Calculated properties

Calculations on Ba2 Ir1 O6 Sr1 (C2/m) with HSE06 hybrid DFT yield a conventional cell volume of 313.6 Å³, a number of formula units Z of 2 and a volume per atom of 15.68 Å³.

Calculations on Al1 V2 Zn1 (P4/mmm) with r2SCAN meta-GGA yield a unit cell volume (Z = 1) of 56.80 Å³ and a volume per atom of 14.20 Å³.

With r2SCAN+D3(BJ), we obtain for alpha-ZrNCl a unit cell volume (6 atoms) of 117.9 Å³.

With HSEsol+SOC, we obtain for Cu1 Ga1 O6 Sn2 (R3) a volume of the unit cell (hexagonal axes, 30 atoms) of 328.8 Å³.